r2SCAN run on tetragonal ZrTaO4 [I41md] finished: SOC-corrected cohesive energy = 7.28 eV/atom
PET-OMat-S+D3(BJ) (machine-learned potential) run on SbSeI [P63mc] finished: arithmetic mean of the Voigt and Reuss shear moduli = 12.18 GPa, isotropic Young's modulus in the Voigt–Reuss–Hill (VRH) scheme = 31.15 GPa, stiffness matrix element C11 = 50.28 GPa, stiffness matrix element C12 = 21.35 GPa, stiffness matrix element C13 = 12.07 GPa, stiffness matrix element C33 = 29.78 GPa
r²SCAN+rVV10 run on amorphous As27Te29S27Se17 (remark: a learned potential made the glass) finished: mass per unit volume = 4.40 g cm⁻³
r2SCAN run on orthorhombic TbMn2 [Cmcm] finished: compression modulus = 54 GPa